- NiAs-type SnCu (P63/mmc, No. 194), under uniaxial strain of +2% in the [0001] direction: DFT (LDA) (remark: doubtful) longitudinal stress in uniaxial tension (+) or compression (−) 2.609 GPa
- vacancy-ordered double perovskite potassium hexabromopalladate(IV): DFT-HSE06 theoretical electronic band gap 1.19 eV
- ScNiC2 (P4/nmm): DFT-r2SCAN volume 10.2 Å3/atom
- Sm3PbN (Pm-3m): DFT-r2SCAN (remark: 4f moments left out) magnetization M 0.00 μB/atom